Simulation summary

[r²SCAN+rVV10] monoclinic AgPuBr4 (silver plutonium bromide) (C2/m): unit cell volume = 371.8 Å³, number of atoms in the cell = 12
[LDA] In2AlAsSb2 (P3m1): unit cell volume = 177.8 Å³, number of atoms in the cell = 6, volume per atom = 29.63 Å³
[r²SCAN+rVV10] BaCaCuSb2 (Cmc21): unit cell volume (20 atoms) = 599.4 Å³
[LAK] monoclinic GeP4Sn2 (P21/m): unit cell volume = 398.9 Å³, number of atoms in the cell = 14, volume per atom = 28.49 Å³
[r2SCAN] Ni3Zn (I4/mmm): unit cell volume (Z = 2) = 88.24 Å³
[r2SCAN] NiGa2ZrN4 (Pmmm): unit cell volume = 1000 Å³, number of formula units Z = 10
[rev-vdW-DF2] HfMo2S8 (P-3m1): unit cell volume (Z = 1) = 271.9 Å³
[PBE] rhombohedral LiAgNb2O6 (lithium silver niobium oxide) (R3): unit cell volume (hexagonal axes, Z = 3) = 382.5 Å³
[HSE06] bismuthinite (bismuth sulfide): unit cell volume = 521.4 Å³, number of atoms in the cell = 20, volume per atom = 26.07 Å³
[r²SCAN+D3(BJ)-ATM] monoclinic ordered Cd0.5Mg0.5Cl2 (C2/m): unit cell volume (12 atoms) = 284.4 Å³, volume per atom = 23.70 Å³
[PET-MAD-S 1.6 (machine-learned potential)] SnAs2S4 (Pnma): unit cell volume = 669.7 Å³, number of atoms in the cell = 28
[SevenNet-l3i5 (machine-learned potential)] ScGaAl2N4 (P1): unit cell volume = 189.4 Å³, number of formula units Z = 2, volume per atom = 11.84 Å³
[r²SCAN+D3(BJ)] monoclinic GaIn7Se4Te4 (Pm): unit cell volume = 514.6 Å³, number of formula units Z = 1
[r²SCAN+rVV10] rhombohedral Ca2In2N (calcium indium nitride) (R-3m): unit cell volume (hexagonal axes) = 343.5 Å³, number of atoms in the cell = 15
[PBE] monoclinic AlGaO3: unit cell volume (20 atoms) = 204.1 Å³
[r2SCAN] CaLaZnCu (P3m1): unit cell volume (4 atoms) = 104.9 Å³